DFT results

* Ba₄AsSbBr₂ (space group P2/m, monoclinic): GGA-PBEsol (remark: doubtful) harmonic average of the effective mass of holes over crystal directions 0.615 m₀
* InFeCu₂Se₄ (space group I4̄2m, tetragonal): r²SCAN K0 66 GPa
* RhSr₂O₃ (space group Immm, orthorhombic): HSE calculated E_gap 1.4 eV
* RbKV2Br8 (space group R-3): r2SCAN+U+rVV10 in-plane (ab) hole effective mass 13 m₀, hole effective mass along c 6.5 m₀
* InAuSe₂ (space group P4₂/m, tetragonal), 300 K: r2SCAN+rVV10 median vg of heat-carrying phonons along the κ_max direction 1.7 km/s, median relaxation time of heat-carrying phonons along the highest-κ direction 8.1 ps
* Y₂TeSe₂ (space group Immm, orthorhombic), Fe_Y defect, at the defect's most favorable μ limit: r2SCAN+rVV10 with HSE06 band edges midgap formation energy 1.65 eV
* huntite-type CeFe₃B₄O₁₂: r2SCAN+U shifted to the HSE06 gap calculated absorption edge offset above Eg 0.01 eV, direct absorption onset at α = 10 μm⁻¹ 4.61 eV, α at 589 nm (direct transitions only) 0.00 per μm, η_max of an ideal 0.5 μm thick solar cell (direct transitions only) 6.0 %
* Rh₄BaS₈ (space group C2/m, monoclinic): r²SCAN energy above the convex hull 0.0 meV per atom, cohesion energy 4.55 eV atom⁻¹, mass density 5.63 g/cm³
* BaZn2In (space group R3m): r²SCAN intensity reflection coefficient at 450 nm 49 %, intensity reflection coefficient at 550 nm 37 %, intensity reflection coefficient at 633 nm 56 %, intensity reflection coefficient at 650 nm 58 %
* (SnO₂)₀.₆₉₃(Al₂O₃)₀.₂₆₁(In₂O₃)₀.₀₄₆ glass: r2SCAN with HSE06's shift (remark: a learned potential made the glass) n at 633 nm 1.939
* Rb2Na2BaSb2 (space group R-3m): r2SCAN+rVV10 principal component of the electric field gradient at the rubidium site -1.45 ×10²¹ V/m², EFG asymmetry parameter η at the Rb site 0.00, magnitude of CQ(Rb) 4.67 MHz, highest Rb NQR frequency 2.34 MHz, principal component of the electric field gradient at the sodium site 0.96 ×10²¹ V/m², EFG asymmetry parameter η at the Na site 0.00
* Li₇RbO₄ (space group P4̄3m, cubic): MACE-MPA-0 (machine-learned potential) (remark: doubtful: the cell and its end members may not have kept one structure) mixing enthalpy with respect to Fm3̄m Li₂O and Fm3̄m Rb₂O 276.7 meV per atom
* ZrSnO₃ (space group R3̄, rhombohedral), 2D slab, 2-layer stack: HSE E_vac − E_CBM 2.2 eV
* Bi₂Sr₂O₅ (space group P2₁/c, monoclinic), 300 K: r²SCAN lattice thermal conductivity (κl) along [100] 1.5 W/m·K, lattice thermal conductivity along the b axis 1.6 W/m·K, c-axis phonon thermal conductivity kph 1.8 W/m·K
* Co₂LaSrN₂ (space group P4̄m2, tetragonal): GGA-PBEsol K0 127 GPa
* ZrNiTeO₆ (space group P3̄1c, trigonal): r2SCAN+U TCW -15 K